Simulation summary

colquiriite-type GaCaLiF₆ by r2SCAN -> magnetic moment per formula unit 0.00 μB
Pt6Sn2Si in P-62m by r2SCAN -> magnetic moment per formula unit 0.00 μB
LaPtSi in P-6m2 by r2SCAN -> magnetic moment per formula unit 0.00 μB
CaFe2F8 in I422 by PBE+U -> magnetic moment per formula unit 0.00 μB
KSc4GeAs2Te2 in R-3m by r2SCAN -> magnetic moment per formula unit 0.00 μB
AlZnAu₂ in P4/mmm by PBE -> magnetic moment per formula unit 0.00 μB
Sn₄Pb₅Te₁₀ in P4/m by r2SCAN -> magnetic moment per formula unit 0.00 μB
Cs2Bi2V2MoO12 in Cc by r2SCAN -> magnetic moment per formula unit 0.00 μB
VMn₂O₄ in Cm by r²SCAN+U -> magnetic moment per formula unit 6.00 μB
AlScMnS₂Se₂ in P1 by BEEF-vdW (remark: another spin order may be lower) -> magnetic moment per formula unit 5.00 μB
strontium hydride (SrH₂) in Fm3̄m by r2SCAN -> magnetic moment per formula unit 0.00 μB
Pt₅Rh₄Co in Pmmm by r2SCAN -> magnetic moment per formula unit 0.00 μB
ZnRh₂Ta in Fm3̄m by r2SCAN -> magnetic moment per formula unit 0.00 μB
Pu₃K₂O₁₀ in I4/mmm by r2SCAN (remark: the magnetic order is undecided) -> magnetic moment per formula unit 6.0 μB
Rb₃KB₄F₁₆ in Pm by r2SCAN -> magnetic moment per formula unit 0.00 μB
orthorhombic praseodymium borate by r2SCAN (remark: 4f moments left out) -> magnetic moment per formula unit 0.00 μB
Pb₂Tl₂S₃ in C2/c by r²SCAN+rVV10 -> magnetic moment per formula unit 0.00 μB
HgPSe2S in P-1 by r²SCAN+rVV10 -> magnetic moment per formula unit 0.00 μB
manganese diboride (MnB₂) in Cmmm by r2SCAN (remark: not the ground state) -> magnetic moment per formula unit 2.88 μB
CoRh in R3̄m by PBE (remark: another spin order may be lower) -> magnetic moment per formula unit 2.38 μB
MgB4O7 in Pmn21 by r²SCAN+rVV10 -> magnetic moment per formula unit 0.00 μB
Heusler SnFeRu₂ by LDA (VWN) -> magnetic moment per formula unit 3.92 μB
MoCr4GaSi2 in I4/mcm by r2SCAN -> magnetic moment per formula unit 0.73 μB
MnNiCu2 in I4/mmm by PBEsol -> magnetic moment per formula unit 4.07 μB
Sc3Ti2GaCo6 in Immm by rev-vdW-DF2 (remark: another spin order may be lower) -> magnetic moment per formula unit 2.04 μB
Hf4Cu2Al in Cmmm by r2SCAN -> magnetic moment per formula unit 0.00 μB
GaPt₆Cr in P4/mmm by r2SCAN -> magnetic moment per formula unit 2.97 μB
La₂CBr in R3̄m by r2SCAN -> magnetic moment per formula unit 0.00 μB
MnRhZn6 in Fm-3m by vdW-DF-C09 (remark: other calculations of this phase find no net moment) -> magnetic moment per formula unit 2.58 μB
Ga₃CoCe₈ in P6₃mc by r2SCAN -> magnetic moment per formula unit 7.46 μB
SnGaHf₆ in Pm3̄ by r2SCAN -> magnetic moment per formula unit 0.73 μB
Cr₁₃V₂ in P1̄ by r2SCAN -> magnetic moment per formula unit 0.00 μB